Calculated properties

PtTeSe4 (#12) | rVV10 | unit cell volume: 308.2 Å³ | number of atoms in the cell: 12